[r²SCAN+rVV10] TaSeCl3 (Cmce, no. 64): cell volume V = 1029 Å³, number of formula units Z = 8
[r²SCAN] Mo4Co3Si5 (Amm2, no. 38): cell volume V (Z = 2) = 292.1 Å³
[GGA-PBE] NbZrN2 (P-6m2): cell volume V = 45.99 Å³, number of formula units Z = 1, volume per atom = 11.50 Å³
[r²SCAN] LaRhC2 (Amm2): cell volume V (8 atoms) = 120.5 Å³, volume per atom = 15.06 Å³
[r²SCAN] Sr4CaBi2O2 (P4/mmm, no. 123): cell volume V = 253.7 Å³, number of atoms in the cell = 9
[SevenNet-0 (machine-learned potential)] CdMg3S4 (Amm2, no. 38): cell volume V = 398.4 Å³, number of formula units Z = 2
[GGA-PBEsol] WRu2Zn (P4/mmm): cell volume V = 55.68 Å³, number of atoms in the cell = 4
[PET-MAD-S 1.6 (machine-learned potential)] In (I4/mmm): cell volume V (2 atoms) = 52.03 Å³
[r²SCAN] Ta2B (I4/mcm): cell volume V (12 atoms) = 162.8 Å³, volume per atom = 13.57 Å³
[r²SCAN] Mg6SnSiNF (F-43m, no. 216): cell volume V = 655.8 Å³, number of atoms in the cell = 40, volume per atom = 16.39 Å³
[PET-OMat-S (machine-learned potential)] LaY2BiSe4 (P4/mmm, no. 123): cell volume V = 211.9 Å³, number of formula units Z = 1
[optPBE-vdW] Co6Ge2Si (P-62m, no. 189): cell volume V (Z = 1) = 104.5 Å³, volume per atom = 11.61 Å³